First-principles data

We ran r2SCAN meta-GGA on cubic ZnCd₃S₄ in P-43m and found that its cell volume is 191.2 Å³, its number of formula units Z is 1 and its volume per atom is 23.90 Å³.
When 2H-MoS2 in P63/mmc is calculated with r²SCAN+D4, the cell volume is 109.9 Å³ and the number of formula units Z is 2.
When AsF4 in P1 is calculated with vdW-DF-C09, the cell volume (Z = 2) is 125.3 Å³.
When tetragonal GaAl₄P₂As₃ in I-4m2 is calculated with r²SCAN+D3(BJ), the cell volume is 431.2 Å³, the number of formula units Z is 2 and the volume per atom is 21.56 Å³.
We ran DFT (PBE) on trigonal Cd₂PCl in P3m1 and found that its cell volume (Z = 1) is 117.5 Å³.
When trigonal Ca₂CdTe₃ in P-3m1 is calculated with DFT-LDA, the cell volume is 172.6 Å³ and the number of atoms in the cell is 6.
We ran DFT (PBE) on cubic AuCs in Pm-3m and found that its cell volume is 83.34 Å³, its number of atoms in the cell is 2 and its volume per atom is 41.67 Å³.
When cubic barium fluoride is calculated with PET-OMAD-S (machine-learned potential), the cell volume is 233.4 Å³ and the number of atoms in the cell is 12.
We ran HSE12s on tetragonal MnCdAl₂ in I4/mmm (remark: not the ground state; doubtful) and found that its cell volume (8 atoms) is 148.1 Å³.
We ran rev-vdW-DF2 on TiReS4 in P-6m2 and found that its cell volume is 109.6 Å³ and its number of atoms in the cell is 6.
We ran HSE06 hybrid DFT on monoclinic cadmium stannate in C2/m and found that its cell volume (Z = 2) is 191.0 Å³.
When Hg3SeTe2 in P3m1 is calculated with DFT-LDA, the cell volume (Z = 1) is 191.3 Å³.